Computed values

Formula; experimental value; Theory; Remark; Result
interface between AuGa2 and zinc sulfide (001); -; r²SCAN with HSE06 band edges; "this method failed a lab check: a barrier's change between two contacts on one III–V crystal; this method failed a lab check: a barrier's change between two nitrides or other such compounds on Si or Ge"; "electron barrier 1.11 eV; hole barrier 2.25 eV"
tantalum(V) nitride (110) with a HoMg(100) overlayer; -; r²SCAN+rVV10 with HSE06 band edges; "this method failed a lab check: a barrier's change between two metals on one substrate; 4f levels left out"; "electron barrier 0.0702 eV; hole barrier 2.16 eV"
interface between cobalt disilicide and Ga2AsSb(110); -; r²SCAN with HSE06 band edges; "this method failed a lab check: a barrier's change between two contacts on one III–V crystal; this method failed a lab check: a barrier's change between two nitrides or other such compounds on Si or Ge"; "electron barrier 0.04 eV; hole barrier 0.37 eV"
interface between Y3Si5 and silicon(110), with interfacial Mg; -; r²SCAN with HSE06 band edges; this method failed its lab check; "electron barrier 0.45 eV; hole barrier 0.67 eV"
amorphous La0.5Ta0.5O1.22N0.52 on GaN; -; r²SCAN with hybrid band edges; "a learned potential made the glass; this method failed a lab check: barrier for electrons"; electron barrier 1.099 eV
palladium(001) in contact with potassium chloride (110) (rock salt structure); -; r²SCAN+rVV10 with HSE06 band edges; -; electron barrier 2.78 eV
CoSi on AlGaSb2(110); -; r²SCAN with HSE06 band edges; "this method failed a lab check: a barrier's change between two contacts on one III–V crystal; this method failed a lab check: a barrier's change between two nitrides or other such compounds on Si or Ge"; "electron barrier 0.347 eV; hole barrier 0.501 eV"
interface between TaIr and α-Ga2O3(0001); -; r²SCAN with HSE06 band edges; this method failed its lab check; "electron barrier 0.38 eV; hole barrier 4.25 eV"
lithium oxide (111) with a scandium monoselenide (100) overlayer; -; r²SCAN+rVV10 with HSE06 band edges; this method failed a lab check: a barrier's change between two metals on one substrate; "electron barrier 2.12 eV; hole barrier 4.55 eV"
germanium selenide (100) with a dimolybdenum nitride (100) overlayer; -; r²SCAN+rVV10 with HSE06 band edges; this method failed a lab check: a barrier's change between two metals on one substrate; "electron barrier 0.408 eV; hole barrier 0.924 eV"
interface between CuGa2 and gallium arsenide (001); -; r²SCAN with HSE06 band edges; this method failed its lab check; "electron barrier 0.75 eV; hole barrier 0.48 eV"
potassium zinc fluoride (100) with a titanium nitride (100) overlayer; -; r²SCAN+rVV10 with HSE06 band edges; this method failed a lab check: a barrier's change between two metals on one substrate; "electron barrier 0.564 eV; hole barrier 5.81 eV"
Ba5Sb4(201) with a silver(111) overlayer, coincidence cell 2; -; r²SCAN+rVV10 with HSE06 band edges; this method failed a lab check: a barrier's change between two metals on one substrate; "electron barrier 0.206 eV; hole barrier 0.508 eV"
cubic carbon(111) with an indium(101) overlayer; In on C (diamond): Schottky barrier for holes = 0.81 eV ((001) face, hydrogen-terminated surface, I-V); r²SCAN+rVV10 with HSE06 band edges; this method failed a lab check: a barrier's change between two metals on one substrate; "electron barrier 4.10 eV; hole barrier 1.21 eV"
tungsten diselenide monolayer with an a-Mg0.6Ga0.4O1.2 overlayer; -; r²SCAN with hybrid band edges; "a learned potential made the glass; this method failed its lab check"; "electron barrier 1.12 eV; hole barrier 2.432 eV"
t-HfO2(100) with a Ru2Si(010) overlayer; -; r²SCAN+rVV10 with HSE06 band edges; this method failed a lab check: a barrier's change between two metals on one substrate; "electron barrier 2.54 eV; hole barrier 3.76 eV"
interface between ytterbium and aluminum phosphide (001); -; r²SCAN with HSE06 band edges; "this method failed a lab check: a barrier's change between two contacts on one III–V crystal; this method failed a lab check: a barrier's change between two nitrides or other such compounds on Si or Ge"; "electron barrier 0.15 eV; hole barrier 2.11 eV"
interface between Zr5Pb3 and aluminum nitride (000-1); -; r²SCAN with HSE06 band edges; this method failed its lab check; "electron barrier 2.05 eV; hole barrier 3.56 eV"
NbPt2 on AlGaN2(10-10); -; r²SCAN with HSE06 band edges; this method failed its lab check; "electron barrier 2.04 eV; hole barrier 2.14 eV"
AlO2H(100) with a palladium diarsenide (100) overlayer; -; r²SCAN+rVV10 with HSE06 band edges; this method failed a lab check: a barrier's change between two metals on one substrate; "electron barrier 4.77 eV; hole barrier 3.08 eV"
indium(101) in contact with zirconia(001) (baddeleyite structure); -; r²SCAN+rVV10 with HSE06 band edges; -; electron barrier 0.96 eV
chromium(110) in contact with aluminum fluoride (01−12) (rhombohedral trifluoride structure); -; r²SCAN+rVV10 with HSE06 band edges; -; electron barrier 2.97 eV
amorphous Ta0.7Ga0.3O2.2 on Si; -; r²SCAN with hybrid band edges; "a learned potential made the glass; this method failed its lab check"; "electron barrier 0.828 eV; hole barrier 4.109 eV"
P63/mmc TaS2(0001) on P212121 BaGeO3(001); -; r²SCAN+rVV10 with HSE06 band edges; this method failed a lab check: a barrier's change between two metals on one substrate; "electron barrier 4.31 eV; hole barrier 1.20 eV"
titanium aluminide (101) in contact with Sr-terminated strontium hafnate (101) (orthorhombic perovskite structure); -; r²SCAN+rVV10 with HSE06 band edges; -; electron barrier 1.58 eV
4H-SiC with an a-Sr0.9Ta0.1O1.15 overlayer; -; r²SCAN with hybrid band edges; "a learned potential made the glass; this method failed a lab check: barrier for electrons"; electron barrier -0.43 eV
interface between α-FeSi2 and silicon(110), with interfacial Bi; -; r²SCAN with HSE06 band edges; this method failed its lab check; "electron barrier 0.25 eV; hole barrier 0.87 eV"
aluminum antimonide (110) with a silicon ditelluride (01-11) overlayer; -; r²SCAN+rVV10 with HSE06 band edges; this method failed a lab check: a barrier's change between two metals on one substrate; "electron barrier 1.16 eV; hole barrier 0.398 eV"
Cu2HgSiSe4(110) with a magnesium(10-10) overlayer; -; r²SCAN+rVV10 with HSE06 band edges; this method failed a lab check: a barrier's change between two metals on one substrate; "electron barrier -0.10 eV; hole barrier 1.14 eV"
interface between trichromium silicide and 6H-SiC(0001); -; r²SCAN with HSE06 band edges; this method failed its lab check; "electron barrier 1.58 eV; hole barrier 1.32 eV"
molybdenum disulfide monolayer with an a-Si3N4 overlayer; -; r²SCAN with hybrid band edges; "a learned potential made the glass; this method failed its lab check"; "electron barrier 1.684 eV; hole barrier 0.883 eV"
silicon(111) with a nickel ditelluride (0001) overlayer; -; r²SCAN+rVV10 with HSE06 band edges; this method failed a lab check: a barrier's change between two metals on one substrate; "electron barrier 0.14 eV; hole barrier 0.97 eV"